Simulation summary

We ran r2SCAN with HSE06 band edges on a Li interstitial defect ($\mathrm{Li_{i}}$) in Ti(SeO$_{3}$)$_{2}$ (P2$_{1}$/c, No. 14) (remark: further charges may be stable) and found that its PL FWHM (300 K, hole capture, initial charge 0) is 0.64 eV. When Al on As's site in wurtzite AlAs (P63mc) (in the growth that favours it most) is calculated with r2SCAN with HSE06 band edges, the formation energy for E$_{F}$ in the middle of the band gap is 2.81 eV. When Ag3MnCl2F6 (C2/m) is calculated with r2SCAN+U, the N_4d(E$_{F}$) of Ag in states/(eV·Ag atom) is 0.64, the N_3d(E$_{F}$) of Mn in states/(eV·Mn atom) is 0.040, the N_3p(E$_{F}$) of Cl in states/(eV·Cl atom) is 0.66 and the N_2p(E$_{F}$) of F in states/(eV·F atom) is 0.053. We ran HSE06 with spin–orbit coupling on the interface of Hg$_{0.1875}$Zn$_{0.8125}$S$_{0.5625}$Se$_{0.4375}$ with Zn$_{0.5}$Mg$_{0.5}$S$_{0.75}$Se$_{0.1875}$Te$_{0.0625}$ grown on Zn$_{0.625}$Cd$_{0.375}$S(110) and found that its CBO (Zn$_{0.5}$Mg$_{0.5}$S$_{0.75}$Se$_{0.1875}$Te$_{0.0625}$ relative to Hg$_{0.1875}$Zn$_{0.8125}$S$_{0.5625}$Se$_{0.4375}$) is 0.744 eV, its VBO (Hg$_{0.1875}$Zn$_{0.8125}$S$_{0.5625}$Se$_{0.4375}$ relative to Zn$_{0.5}$Mg$_{0.5}$S$_{0.75}$Se$_{0.1875}$Te$_{0.0625}$) is 0.267 eV, its calculated band gap E$_{g}$ of Hg$_{0.1875}$Zn$_{0.8125}$S$_{0.5625}$Se$_{0.4375}$ is 2.107 eV and its calculated band gap E$_{g}$ of Zn$_{0.5}$Mg$_{0.5}$S$_{0.75}$Se$_{0.1875}$Te$_{0.0625}$ is 3.117 eV. We ran r2SCAN+rVV10 on Ba3SiO (Pm-3m) and found that its imaginary dielectric function ε$_{2}$ (interband only) at 3 eV is 7.4 and its imaginary dielectric function ε$_{2}$ (interband only) at 5 eV is 3.8. When InAsS3Se (P1) is calculated with HSE06 hybrid DFT, the volume is 27.8 A^3/atom. When Mg$_{3}$UN$_{4}$ (I4/mmm, No. 139) is calculated with r2SCAN meta-GGA, the electron occupation of the 6d subshell per uranium atom is 2.2, the occupied U 6d band center relative to the valence band maximum is -3.98 eV, the electron occupation of the 5f subshell per uranium atom is 2.7, the occupied U 5f band center relative to the valence band maximum is -1.99 eV, the electron occupation of the 2p subshell per nitrogen atom is 4.3 and the occupied N 2p band center relative to the valence band maximum is -2.62 eV. We ran r2SCAN meta-GGA on BiScO$_{3}$ (Pnma, No. 62) and found that its bulk modulus K is 160 GPa. We ran r2SCAN+rVV10 with HSE06 band edges on Re on W's site in 3R-WS2 (R3m) and found that its zero-phonon transition energy for hole capture by the q = 0 defect is 1.09 eV, its E$_{rel}$ (h⁺ capture at q = 0) is 0.15 eV, its average phonon energy for hole capture in charge state 0 is 22 meV, its lower-bound estimate of the Huang–Rhys parameter S for hole trapping in charge state 0 is 6.9, its classical hole capture barrier (q = 0) is 1.47 eV and its vertical emission energy for radiative hole capture by the 0 state is 0.94 eV. When PtNiCuAl3 (P3m1) is calculated with EAM (force field), the volume is 13.7 A^3/atom. When Cd$_{2}$OSe (I$\bar{4}$2d, No. 122) is calculated with r2SCAN meta-GGA, the modulus of rigidity is 15 GPa and the Young's modulus (Y) is 43 GPa. When holes in BaSrMgP2 (Cmc21) is calculated with r2SCAN with spin–orbit coupling, the Seebeck coefficient α for a doping density of 1e+18/cm³ at 300 K is 488 uV/K, the Seebeck coefficient α for a doping density of 1e+19/cm³ at 300 K is 294 uV/K, the Seebeck coefficient α for a doping density of 1e+20/cm³ at 300 K is 129 uV/K and the Seebeck coefficient α for a doping density of 1e+21/cm³ at 300 K is 56 uV/K.